Simulation summary

1. Zr2Fe2Co2GaAl (P-4m2, tetragonal): DFT (r2SCAN) (remark: The state that began with all its spins parallel has lost its moments, and lies 48 meV per spin above this order in r2SCAN, which is far less than parallel spins do in the model. So its spins don't follow the model, and none of these values can be relied on) Neel temperature 785 K, mean field temperature 936 K, Curie Weiss temperature -416 K, magnon bandwidth 604 meV, fastest magnon speed 110 km/s
2. Sr2Mn2SnO8 (C2/m): r²SCAN+U Neel temperature 13 K, mean field temperature 40 K, Curie Weiss temperature 33 K, magnon bandwidth 16 meV, fastest magnon speed 0.52 km/s, slowest magnon speed 0.28 km/s
3. CuRuTaO6 (Pc, monoclinic): DFT (r2SCAN) Neel temperature 206 K, mean field temperature 316 K, Curie Weiss temperature -129 K, fastest magnon speed 26 km/s
4. Sr3CrSn2O9 (C2/m, monoclinic): r²SCAN+U Neel temperature 2.4 K, mean field temperature 6.9 K, Curie Weiss temperature -8.3 K, magnon bandwidth 2.1 meV, fastest magnon speed 1.5 km/s
5. RbKFe2Cl6 (C2/c, monoclinic): r²SCAN+U+rVV10 Neel temperature 6.5 K, mean field temperature 26 K, Curie Weiss temperature -28 K
6. Y2CuO4 (I4/mmm, tetragonal): DFT (r2SCAN) Neel temperature 181 K, mean field temperature 389 K, Curie Weiss temperature -335 K, magnon bandwidth 553 meV, fastest magnon speed 160 km/s
7. Ca2MnSbO6 (P21/m, monoclinic): r²SCAN+U Neel temperature 25 K, mean field temperature 38 K, Curie Weiss temperature 25 K, magnon bandwidth 7.3 meV, fastest magnon speed 1.3 km/s, slowest magnon speed 0.52 km/s
8. Mg2CrWO6 (P1): r²SCAN+U Neel temperature 102 K, mean field temperature 182 K, Curie Weiss temperature 14 K, magnon bandwidth 103 meV, fastest magnon speed 12 km/s, slowest magnon speed 3.0 km/s
9. CoIrCuGe (F-43m, cubic): DFT (r2SCAN) Neel temperature 256 K, mean field temperature 347 K, Curie Weiss temperature -440 K, magnon bandwidth 178 meV
10. manganese gallate (Fd-3m, cubic): r²SCAN+U Neel temperature 51 K, mean field temperature 84 K, Curie Weiss temperature -100 K, magnon bandwidth 8.4 meV, fastest magnon speed 2.7 km/s; vs observed: Néel temperature = 33 K (spinel), Curie-Weiss temperature = -128 K (spinel, by extrapolation, magnetic susceptibility)
11. Ca2ZrMoO6 (P-1, triclinic): r²SCAN+U Neel temperature 50 K, mean field temperature 68 K, Curie Weiss temperature -75 K, magnon bandwidth 19 meV, fastest magnon speed 11 km/s, slowest magnon speed 6.6 km/s
12. Tl2Fe(SeO3)2 (C2/m, monoclinic): r²SCAN+U+rVV10 Neel temperature 1.4 K, mean field temperature 7.7 K, Curie Weiss temperature -8.7 K
13. Ag2Cr2PS6 (C2/m, monoclinic): DFT (r2SCAN) Neel temperature 577 K, mean field temperature 1010 K, Curie Weiss temperature 1010 K, magnon bandwidth 304 meV
14. GaV2Te4 (C2/m): DFT (r2SCAN) Neel temperature 302 K, mean field temperature 671 K, Curie Weiss temperature 612 K, magnon bandwidth 318 meV, fastest magnon speed 12 km/s
15. MnV4O12 (P1, triclinic): r²SCAN+U Neel temperature 2.5 K, mean field temperature 4.1 K, Curie Weiss temperature -2.9 K, magnon bandwidth 0.80 meV, fastest magnon speed 0.44 km/s, slowest magnon speed 0.15 km/s
16. NiV2O4(SeO3)2 (P-1): r²SCAN+U Neel temperature 5.5 K, mean field temperature 7.7 K, Curie Weiss temperature -3.8 K, magnon bandwidth 2.5 meV, fastest magnon speed 1.3 km/s, slowest magnon speed 0.50 km/s